First-principles data

## tetragonal pentamolybdenum trisilicide (I4/mcm)
SCAN results
cell volume V (Z = 4): 451.5 Å³